Calculated properties

| compound | symmetry | method | remark | total spin moment [μB/formula unit] |
|---|---|---|---|---|
| MgRu3Sb3 | P-6m2, No. 187 | r²SCAN+rVV10 | - | 0.00 |
| Na2VF6 | P-3m1, No. 164 | BLYP | another spin order may be lower | 1.00 |
| Nd2Ti3O9 | P-3c1, No. 165 | r2SCAN | 4f moments left out | 0.00 |
| Gd4Si2Bi | I-42d, No. 122 | r2SCAN | - | 29.01 |
| LaPtGa | Pnma, No. 62 | r2SCAN | - | 0.00 |
| AuNbO2Br4 | P4_2/mmc, No. 131 | r²SCAN+rVV10 | - | 0.17 |
| CaSnS2 | R-3m | HSE06+D3 | - | 0.00 |
| WC-type vanadium(III) nitride | - | PBEsol | - | 0.00 |